orthorhombic Pd2RhS4 (#74) by r²SCAN -> mean imaginary part of the interband dielectric function from 800 to 2500 nm 21
monoclinic Rb3CeSc2Te6 (#12) by r2SCAN+rVV10 -> magnetic moment at the Ce site 1.04 Bohr magnetons
GexSn1−xSe (x = 0.104) (#62), random alloy by r2SCAN+rVV10 -> mixing enthalpy ΔH_mix 2.4 meV per atom, regular solution parameter Ω 0.051 eV per shared site, density 5.96 g/cm3, relative volume deviation from Vegard's law 0.2 %
orthorhombic Mg2ZnSeS2 (#36) by r²SCAN -> refractive index na (E ∥ a) 2.092, refractive index for polarisation parallel to the b-axis 2.100, refractive index for light polarized along the c axis 2.131